r²SCAN predicts that orthorhombic SnCr6Ca (Cmcm) has a unit-cell volume of 553.6 Å³ and a number of formula units Z of 4.

SevenNet-l3i5 (machine-learned potential) gives rhombohedral AlInPSb (R3m) a unit-cell volume (hexagonal axes, 12 atoms) of 342.2 Å³.

r²SCAN predicts that rhombohedral CuIr (R-3m) has a unit-cell volume (hexagonal axes) of 78.97 Å³ and a number of formula units Z of 3.

r2SCAN+SOC gives In2HfC (P63/mmc) a unit-cell volume of 147.6 Å³ and a number of atoms in the cell of 8.

r2SCAN+D4 gives orthorhombic RhTeCl (Pmmn) a unit-cell volume of 140.5 Å³ and a number of atoms in the cell of 6.

GGA-PBEsol predicts that rhombohedral NiRu3ScY (R3m) has a unit-cell volume (hexagonal axes) of 286.4 Å³, a number of atoms in the cell of 18 and a volume per atom of 15.91 Å³.

GFN1-xTB (tight binding) gives Ga4AlAs5 (I-4) a unit-cell volume of 470.9 Å³ and a number of formula units Z of 2.

GFN1-xTB (tight binding) predicts that Si7C (P-43m) has a unit-cell volume of 151.1 Å³ and a number of formula units Z of 1.

GGA-PBEsol gives hexagonal Ti2SiC (P-6m2) a unit-cell volume (Z = 1) of 51.51 Å³ and a volume per atom of 12.88 Å³.

MACE-MPA-0 (machine-learned potential) gives W2Cr3Mo (Amm2) a unit-cell volume of 167.7 Å³ and a number of formula units Z of 2.

r²SCAN predicts that tetragonal Pt9Fe2Mo (P4/mmm) has a unit-cell volume (12 atoms) of 178.6 Å³.

PET-OMat-S+D3(BJ) (machine-learned potential) predicts that rhombohedral ordered In0.4Ga0.6P (R3m) has a unit-cell volume (hexagonal axes, 30 atoms) of 669.0 Å³.

MACE-MPA-0 (machine-learned potential) predicts that orthorhombic PtMg2O4 (Pbam) has a unit-cell volume (Z = 2) of 146.5 Å³ and a volume per atom of 10.47 Å³.

r²SCAN gives Ga4SnSb2Se (I-42m) a unit-cell volume of 446.1 Å³ and a number of atoms in the cell of 16.

r²SCAN predicts that orthorhombic Hf2SnSiO8 (Immm) has a unit-cell volume of 268.7 Å³ and a number of formula units Z of 2.

GGA-PBE predicts that Mg3Zn3TeS2Se3 (P31m) has a unit-cell volume of 299.8 Å³ and a number of atoms in the cell of 12.

r²SCAN predicts that monoclinic lithium tetrahydroberyllate (P21/c) has a unit-cell volume (56 atoms) of 469.8 Å³.

LDA gives tetragonal magnesium metagermanate (P4mm) a unit-cell volume of 55.21 Å³ and a number of atoms in the cell of 5.

r²SCAN predicts that tetragonal V2La2O3S2 (I4/mmm) has a unit-cell volume (18 atoms) of 290.7 Å³ and a volume per atom of 16.15 Å³.

r²SCAN predicts that orthorhombic AlMn2O6 (Cmmm) has a unit-cell volume (Z = 4) of 327.2 Å³ and a volume per atom of 9.090 Å³.

r²SCAN gives tetragonal Pt5HfMg (P4/mmm) a unit-cell volume (Z = 1) of 118.9 Å³.

HISS predicts that orthorhombic NiCoTa (Cmcm) has a unit-cell volume of 150.1 Å³ and a number of formula units Z of 4.

GGA-PBEsol gives tetragonal CuScY (P4/nmm) a unit-cell volume (6 atoms) of 130.9 Å³.

r2SCAN+D3(BJ)+SOC gives hexagonal Ta3TeI7 (P63mc) a unit-cell volume (22 atoms) of 708.3 Å³.

r²SCAN predicts that tetragonal ScK2Si4O10F (I4/m) has a unit-cell volume (Z = 4) of 1029 Å³.

PET-OMat-S (machine-learned potential) predicts that rhombohedral GeSnSeTe (R3m) has a unit-cell volume (hexagonal axes) of 341.9 Å³ and a number of formula units Z of 3.

SevenNet-l3i5 (machine-learned potential) predicts that tetragonal SnZr2Sr3O9 (P4/mmm) has a unit-cell volume (Z = 1) of 217.7 Å³.

PET-MAD-S 1.6 (machine-learned potential) predicts that rhombohedral PbMgSSe (R3m) has a unit-cell volume (hexagonal axes, 12 atoms) of 281.3 Å³.

r²SCAN predicts that orthorhombic Ti2HfC3 (Immm) has a unit-cell volume (Z = 2) of 131.6 Å³.

r2SCAN+SOC predicts that cubic ordered Al0.75Ga0.25P (P-43m) has a unit-cell volume (8 atoms) of 163.9 Å³.

GFN1-xTB (tight binding) predicts that monoclinic zirconium trisulfide (P21/m) (remark: doubtful: it relaxed to a cell whose proportions differ from the given one's by over 8%) has a unit-cell volume of 151.5 Å³, a number of formula units Z of 2 and a volume per atom of 18.94 Å³.

GGA-PBE predicts that tetragonal TaCrN2 (P4/mmm) has a unit-cell volume (Z = 1) of 39.99 Å³.